DFT results

When TiVF6 (Fm-3m) (element: Ti) is calculated with PBEsol+U+V (U and V by linear response), the PBEsol+U+V max. site moment is 2.22 μB.
We ran PBEsol+U+V (U and V by linear response) on CoFeO2(OH)2 (#14) (element: Fe) and found that its PBEsol+U+V max. site moment is 3.88 μB.
When Co2FeO3F (Ima2) (element: Co) is calculated with PBEsol+U+V (U and V by linear response), the PBEsol+U+V max. site moment is 3.84 μB.
When galaxite (MnAl2O4) is calculated with PBEsol+U+V (U and V by linear response), the PBEsol+U+V max. site moment is 4.02 μB.
When FeWCl5 (C2/m) (element: W) is calculated with PBEsol+U+V (U and V by linear response), the PBEsol+U+V max. site moment is 3.58 μB.
We ran PBEsol+U+V (U and V by linear response) on Ga3MoO6 (R-3) (element: Mo) and found that its PBEsol+U+V max. site moment is 1.66 μB.